Compound	Symmetry	Functional	Result
SrCdCu4O6	Pmm2	r²SCAN+D3(BJ)	unit cell volume 147.2 Å³; number of formula units Z 1
monoclinic CuZnMg₂O₄	Pm	MACE-MPA-0 (machine-learned potential)	unit cell volume (Z = 1) 101.7 Å³; volume per atom 12.72 Å³
hexagonal InB₃N₄	P-6m2	rVV10	unit cell volume (8 atoms) 101.4 Å³
SnPb4Se2Te3	R3m	PET-MAD-S 1.6 (machine-learned potential)	unit cell volume (hexagonal axes, 30 atoms) 972.3 Å³